Calculated properties

## Cu2ZnO4 [P-1]
hybrid DFT (HSE06) results
theoretical minimum direct energy gap: 1.94 eV
theoretical electronic band gap E_g with SOC included: 1.77 eV

## Ba3LaNb2O9 [P-3m1]
hybrid DFT (HSE06) results
theoretical electronic band gap: 0.00 eV